Formula  Symmetry  Functional  Result
SnSi₂S₂O₄  P1, triclinic  PBE+D3  unit cell volume (9 atoms) 157.7 Å³; volume per atom 17.52 Å³
ScTi₄Ir₅  P4/mmm, tetragonal  DFT-r2SCAN  unit cell volume (10 atoms) 152.4 Å³
PbMgS₂  P3m1, trigonal  DFT-r2SCAN  unit cell volume 112.6 Å³; number of atoms in the cell 4
BaTiSe₃  P4mm, tetragonal  AM05  unit cell volume 128.3 Å³; number of formula units Z 1; volume per atom 25.65 Å³
ZrTiGe2O8  I-4  SevenNet-l3i5+D3(BJ) (machine-learned potential)  unit cell volume 243.5 Å³; number of atoms in the cell 24
AuSn₃  Fm3̄m, cubic  PBE+D3(BJ)  unit cell volume (Z = 4) 383.0 Å³
Cs₃KAc₄Cl₁₆  R3̄m, rhombohedral  DFT-r2SCAN  unit cell volume (hexagonal axes) 2436 Å³; number of atoms in the cell 72
Ni₃PbSbS₂  R3̄m, rhombohedral  DFT-r2SCAN  unit cell volume (hexagonal axes) 371.5 Å³; number of formula units Z 3; volume per atom 17.69 Å³
Cd₂HgSeTe₂  Imm2, orthorhombic  vdW-DF-cx  unit cell volume 313.8 Å³; number of formula units Z 2
LuSeF  P4/nmm, tetragonal  SCAN+rVV10  unit cell volume (Z = 2) 98.70 Å³
TlTeO₄  R3̄m, rhombohedral  r2SCAN+rVV10  unit cell volume (hexagonal axes) 812.7 Å³; number of atoms in the cell 54; volume per atom 15.05 Å³
Hg₂TlAlCl₄  Cm, monoclinic  DFT-PBEsol  unit cell volume (16 atoms) 493.1 Å³